Calculated properties

Compound; Symmetry; Case; Theory; Result; lab value
Ca₅AgO₆; C2/m; -; r²SCAN; "Neel temperature 5.5 K; mean field temperature 7.5 K; Curie Weiss temperature -4.0 K; magnon bandwidth 4.8 meV; fastest magnon speed 2.8 km/s; slowest magnon speed 0.97 km/s"; -
alpha-MoB2; P6/mmm; +3% biaxial strain in the (11-20) plane, other dimensions held; r2SCAN-L; calculated band gap 0.00 eV; unstrained MoB2 (hexagonal, P6/mmm): band gap = 0 eV (metallic, no gap)